Computed values

| formula | symmetry | method | result |
|---|---|---|---|
| YCu$_{2}$Si$_{2}$ | Fmmm | vdW-DF3-opt2 | volume of the unit cell (20 atoms) 309.8 Å³ |
| Ni2Pd4Cu3Sn3 | P3m1 | PET-MAD-S 1.6 (machine-learned potential) | cell volume (Z = 1) 176.8 Å³ |
| ScRhSnAl$_{4}$ | P4/mmm | PET-OMat-S (machine-learned potential) | unit cell volume 127.6 Å³; number of atoms in the cell 7; volume per atom 18.22 Å³ |
| TiNbIn$_{2}$ | P4/mmm | PET-OMAD-S (machine-learned potential) | conventional cell volume (4 atoms) 74.63 Å³; volume per atom 18.66 Å³ |
| CaPbMn$_{2}$F$_{8}$ | Cmmm | r2SCAN+U | unit-cell volume (24 atoms) 372.0 Å³ |
| Y$_{4}$AsP$_{3}$ | Pm$\bar{3}$m | DFT-LDA | conventional cell volume 175.0 Å³; number of formula units Z 1 |
| Zn$_{2}$SiO$_{4}$ | I$\bar{4}$2m | DFT-LDA | cell volume (Z = 2) 163.1 Å³ |
| Y$_{2}$BiTe | Fd$\bar{3}$m | SevenNet-0 (machine-learned potential) | cell volume V (Z = 16) 1952 Å³ |
| Co$_{4}$Pd$_{4}$PtNi$_{4}$ | I4/m | GGA-PBEsol | unit cell volume 317.4 Å³; number of atoms in the cell 26 |
| BaBi$_{2}$HfO$_{6}$ | R32 | GGA-PBE | cell volume V (hexagonal axes, Z = 3) 529.8 Å³ |
| VWGe$_{2}$Si$_{2}$ | C2/m | HSE | volume of the conventional unit cell 164.6 Å³; number of formula units Z 2 |
| Cd2Hg2STe3 | R3m | GGA-PBEsol | unit-cell volume (hexagonal axes) 769.0 Å³; number of atoms in the cell 24 |
| WMoS2Te2 | Pm | DFT-LDA | cell volume V (6 atoms) 121.9 Å³ |
| EuMg2Sb2 | P-3m1 | GGA-PBE | volume of the unit cell (Z = 1) 147.9 Å³; volume per atom 29.57 Å³ |
| BaMgS$_{2}$O$_{7}$ | Ama2 | SevenNet-0+D3(BJ) (machine-learned potential) | unit cell volume (44 atoms) 553.9 Å³; volume per atom 12.59 Å³ |
| FePd$_{3}$ | I4/mmm | EAM (force field) | unit cell volume 112.1 Å³; number of atoms in the cell 8; volume per atom 14.02 Å³ |
| LiCuZn | Imma | GGA-PBEsol | unit cell volume 168.4 Å³; number of formula units Z 4 |
| TiSeTe | P6$_{3}$mc | rVV10 | unit cell volume 155.2 Å³; number of formula units Z 2; volume per atom 25.86 Å³ |
| Li2PdF5 | Cc | r²SCAN | volume of the unit cell (Z = 4) 427.2 Å³; volume per atom 13.35 Å³ |
| K$_{2}$Mn$_{3}$O$_{4}$ | Ibam | r2SCAN+rVV10 | unit cell volume (Z = 4) 517.7 Å³; volume per atom 14.38 Å³ |
| Li10Pr2Fe | Fmmm | GGA-PBE | conventional cell volume (52 atoms) 1097 Å³ |
| Sr$_{2}$BN$_{2}$H | R$\bar{3}$m | DFT-LDA | cell volume V (hexagonal axes, 18 atoms) 317.6 Å³ |
| V$_{2}$MoSi$_{2}$ | P4/mbm | GGA-PBEsol | unit-cell volume 132.3 Å³; number of formula units Z 2; volume per atom 13.23 Å³ |
| Y$_{4}$Ir$_{2}$Pd | R$\bar{3}$m | r²SCAN | unit cell volume (hexagonal axes, 21 atoms) 478.8 Å³ |
| Y$_{3}$NbO$_{7}$ | Cmcm | r2SCAN+D3(BJ)-ATM | unit cell volume (44 atoms) 570.1 Å³ |
| Hf$_{3}$FeGe$_{3}$ | C2/m | r²SCAN | unit cell volume (Z = 4) 479.1 Å³ |
| LiFe$_{2}$Ga$_{2}$RhO$_{8}$ | P4$_{3}$2$_{1}$2 | r2SCAN+U | unit-cell volume (Z = 4) 576.2 Å³; volume per atom 10.29 Å³ |
| Nb5Au | Cmmm | SevenNet-l3i5 (machine-learned potential) | unit-cell volume 219.2 Å³; number of formula units Z 2; volume per atom 18.26 Å³ |
| Bi$_{2}$ZnZrO$_{6}$ | Cc | r2SCAN+rVV10 | volume of the conventional unit cell 595.2 Å³; number of atoms in the cell 40 |
| Zr$_{5}$CuHg$_{4}$ | P4/n | r²SCAN | volume of the conventional unit cell (Z = 2) 423.0 Å³ |
| CrAu$_{4}$Ag | Cmc2$_{1}$ | GGA-PBE | cell volume 428.9 Å³; number of atoms in the cell 24; volume per atom 17.87 Å³ |
| Ag2ZnSnO4 | P-3m1 | GGA-PBEsol | cell volume 110.7 Å³; number of atoms in the cell 8 |